DFT results

[r2SCAN+rVV10] ZrSnS3 (space group Pnma, #62): shear modulus G = 20.5 GPa, Young modulus = 50.8 GPa, Poisson's ratio σ = 0.24, ρ_calc = 4.24 g/cm^3, bulk modulus (K) = 30.3 GPa, universal anisotropy index (5G_V/G_R + K_V/K_R − 6) = 1.3; vs observed: density 4.302 g/cm³ (orthorhombic, calculated from X-ray cell)
[PBEsol+DMFT] ZrNi2Zn3 (space group P6/mmm, #191): largest screened d-shell local moment in the paramagnetic phase = 0.067 Bohr magnetons, largest instantaneous d-electron local moment = 0.966 Bohr magnetons, quasi-particle mass in units of the bare band mass = 1.149
[r2SCAN+rVV10] As2Se3 (space group Pnma, #62): computed E_g^dir = 0.951 eV; vs observed: As2Se3 (phase not stated): smallest direct gap 2.2 eV (single crystal, optical absorption and photoconduction)
[PBEsol+DMFT] LaMoNAs (space group P4/nmm): largest screened d-shell local moment in the paramagnetic phase = 0.273 Bohr magnetons, largest instantaneous d-electron local moment = 1.735 Bohr magnetons, quasi-particle mass in units of the bare band mass = 1.238